DFT results

| Formula | Space group | Method | Remark | Net moment [μB per formula unit] |
|---|---|---|---|---|
| Nb₂Ba₇O₁₂ | #155 | r2SCAN | - | 0.00 |
| CuPd₂Li | #225 | r2SCAN | - | 0.00 |
| PtFe2 | C2/m | LDA | - | 5.69 |
| NaKS₂O₃ | #164 | HSE06 | - | 0.00 |
| Ag₆AuSc₅Se₁₂O₄₈ | #12 | r2SCAN | - | 0.00 |
| Rb3TiCl2F4 | P4/mmm | r2SCAN+U | - | 0.00 |
| Zn₃Pd₂Ti | #99 | PBEsol | other calculations of this phase find no net moment | 0.51 |
| KNaBe2F6 | C2/c | r2SCAN | - | 0.00 |
| PbSr₃SeS₃ | #123 | r2SCAN+rVV10 | - | 0.00 |
| YDy | #221 | LDA | not the ground state | 4.88 |
| HgNi | #221 | PBEsol | - | 0.00 |
| lanthanum manganite (LaMnO₃) | #74 | r2SCAN | - | 4.0 |
| Rh2O3(II)-type indium oxide | - | r2SCANh | - | 0.00 |
| Tc₂TaP | #225 | PBE | - | 0.00 |
| AgCaSi | #62 | r2SCAN | - | 0.00 |
| AlCu₄MnBa₄ | #11 | r2SCAN+rVV10 | - | 0.00 |